Calculated properties

We ran PBEsol+DMFT on orthorhombic HfMo (Cmme, No. 67) and found that its γel is 5.172 mJ/(mol K²). When NbCo4Pt (F-43m) (+1.5% biaxial strain in the (001) plane) is calculated with PBEsol+DMFT, the γel is 72.78 mJ/(mol K²). When MoGaSb (I4mm) is calculated with PBEsol+DMFT, the γel is 1.071 mJ/(mol K²). We ran PBEsol+DMFT on tetragonal Ti4IrCo (P4/mmm, No. 123) and found that its γel is 10.548 mJ/(mol K²). We ran PBEsol+DMFT on Ru5Ge (P2/m) (-1% uniaxial strain along [010]) and found that its γel is 18.432 mJ/(mol K²). When tetragonal YRh4Ge2 (P42/mnm, No. 136) is calculated with PBEsol+DMFT, the γel is 10.766 mJ/(mol K²). We ran PBEsol+DMFT on hexagonal Ni2SnSb (P-6m2, No. 187) ((11-20)-plane biaxial strain: +2.25%) and found that its γel is 6.412 mJ/(mol K²). When CoPtRh3Al3 (P4mm) is calculated with PBEsol+DMFT, the γel is 14.592 mJ/(mol K²). When monoclinic NbVAs2Te2 (C2/c, No. 15) is calculated with PBEsol+DMFT, the γel is 44.238 mJ/(mol K²). We ran PBEsol+DMFT on tetragonal CaCoRuGe2 (I-4m2, No. 119) and found that its γel is 8.305 mJ/(mol K²). We ran PBEsol+DMFT on cubic Ti3In (Pm-3m, No. 221) and found that its γel is 12.220 mJ/(mol K²). We ran PBEsol+DMFT on hexagonal Co3N ((11-20)-plane biaxial strain: -1%) and found that its γel is 40.48 mJ/(mol K²). We ran PBEsol+DMFT on tetragonal Fe2Al (I4/mmm, No. 139) and found that its γel is 73.59 mJ/(mol K²). We ran PBEsol+DMFT on TaTi2C (Cmmm) and found that its γel is 9.060 mJ/(mol K²). We ran PBEsol+DMFT on monoclinic Zr4Pt2NiPd (Pm, No. 6) and found that its γel is 14.496 mJ/(mol K²). When orthorhombic Co2CuAl3 (Cmmm, No. 65) is calculated with PBEsol+DMFT, the γel is 12.606 mJ/(mol K²).